When PbSi in I-4m2 is calculated with PBE, the cell volume V (Z = 2) is 100.8 Å³.
When Ba$_{2}$O$_{6}$SnZr in P4/mmm is calculated with PBEsol, the unit cell volume (Z = 1) is 143.6 Å³ and the volume per atom is 14.36 Å³.